compound & symmetry & system & theory & result \\
\hline
monoclinic GaAl2As3 (gallium aluminum arsenide) & #9 & vacancy on the Ga sublattice & r2SCAN with HSE06 band edges & E_ZPL (hole capture, initial charge -3) 1.28 eV; dFC (hole capture, initial charge state -3) 0.10 eV; photoluminescence peak energy for radiative recombination of a valence-band hole with the defect in charge state -3 1.18 eV; emission linewidth at room temperature for hole capture by the -3 charge state 0.17 eV \\
LiBr·H2O & Cmcm & - & DFT-r2SCAN & effective mass of electrons along the crystallographic b axis 0.37 m_0; effective mass of electrons along the crystallographic c axis 0.39 m_0; effective electron mass in the a direction 0.47 m_0 \\
CsCl-type RbI & - & - & r2SCAN+rVV10 & me* (DOS) 0.29 m_0; conduction band effective density of states Nc at room temperature 4e+18 cm^-3; energy of the next conduction band above the lowest one 0.73 eV; effective hole mass 0.94 m_0; density of states effective mass of holes 3.1 m_0; effective density of states in the valence band at room temperature 1.3e+20 cm^-3 \\
MgSiN2(100)/Ca3BiN(100) interface & - & - & r2SCAN+rVV10 with HSE06 band edges & valence band discontinuity ΔEv (positive if higher in MgSiN2) -3.51 eV; conduction band discontinuity ΔEc (positive if higher in MgSiN2) 1.37 eV \\